{"formula": "O6Pb2TeZn", "sg": "C2/m", "xc": "DFT (r2SCAN)", "electron DOS effective mass [m_0]": 0.54, "conduction band effective density of states Nc at 300 K [per cm³]": 1e+19, "energy offset of the second conduction band from the first [eV]": 4.53, "effective hole mass [m_0]": 1.7, "density-of-states mass md* for holes [m_0]": 4.8, "effective density of states in the valence band at 300 K [per cm³]": 2.7e+20}
{"formula": "C22H30MgO10", "sg": "P-1", "xc": "r²SCAN+rVV10", "electron DOS effective mass [m_0]": 8.6, "conduction band effective density of states Nc at 300 K [per cm³]": 6.3e+20, "energy offset of the second conduction band from the first [eV]": 0.24, "effective hole mass [m_0]": 15, "density-of-states mass md* for holes [m_0]": 12, "effective density of states in the valence band at 300 K [per cm³]": 1.1e+21}
{"formula": "Ba2F6Mn", "sg": "P-3m1", "xc": "r²SCAN+U", "electron DOS effective mass [m_0]": 0.53, "conduction band effective density of states Nc at 300 K [per cm³]": 9.7e+18, "energy offset of the next same-spin conduction band [eV]": 0.22, "effective hole mass [m_0]": 12, "density-of-states mass md* for holes [m_0]": 18, "effective density of states in the valence band at 300 K [per cm³]": 2e+21}
{"formula": "AuLaS3Sr", "sg": "P2_1/m", "xc": "r²SCAN+rVV10", "electron DOS effective mass [m_0]": 0.44, "conduction band effective density of states Nc at 300 K [per cm³]": 7.3e+18, "energy offset of the second conduction band from the first [eV]": 0.81, "effective hole mass [m_0]": 0.63, "density-of-states mass md* for holes [m_0]": 1.3, "effective density of states in the valence band at 300 K [per cm³]": 3.5e+19}
{"formula": "C18H16BrN", "sg": "P-1", "xc": "r²SCAN+rVV10", "electron DOS effective mass [m_0]": 2.4, "conduction band effective density of states Nc at 300 K [per cm³]": 9.4e+19, "energy offset of the second conduction band from the first [eV]": 0.08, "effective hole mass [m_0]": 47, "density-of-states mass md* for holes [m_0]": 15, "effective density of states in the valence band at 300 K [per cm³]": 1.4e+21}
{"formula": "C10H12N2O6SZn", "sg": "C2/c", "xc": "r²SCAN+rVV10", "electron DOS effective mass [m_0]": 16, "conduction band effective density of states Nc at 300 K [per cm³]": 1.6e+21, "energy offset of the second conduction band from the first [eV]": 0.00, "effective hole mass [m_0]": 7.0, "density-of-states mass md* for holes [m_0]": 6.6, "effective density of states in the valence band at 300 K [per cm³]": 4.3e+20}
{"formula": "Ga2SeTe2", "sg": "Imm2", "xc": "r²SCAN+rVV10", "electron DOS effective mass [m_0]": 0.59, "conduction band effective density of states Nc at 300 K [per cm³]": 1.2e+19, "energy offset of the second conduction band from the first [eV]": 0.10, "effective hole mass [m_0]": 0.64, "density-of-states mass md* for holes [m_0]": 1.8, "effective density of states in the valence band at 300 K [per cm³]": 5.8e+19}
{"formula": "Ca2N8Si5", "sg": "Cc", "xc": "DFT (r2SCAN)", "electron DOS effective mass [m_0]": 0.58, "conduction band effective density of states Nc at 300 K [per cm³]": 1.1e+19, "energy offset of the second conduction band from the first [eV]": 0.60, "effective hole mass [m_0]": 3.6, "density-of-states mass md* for holes [m_0]": 5.9, "effective density of states in the valence band at 300 K [per cm³]": 3.6e+20}